First-principles data

Crystal; Symmetry; System; Method; Site-averaged isomer shift δ_IS (rel. to SmPd3 source) [mm/s]
orthorhombic Gd4Zn3Si5; Pmm2; Mössbauer hyperfine parameters of 155Gd; r2SCAN meta-GGA; 0.60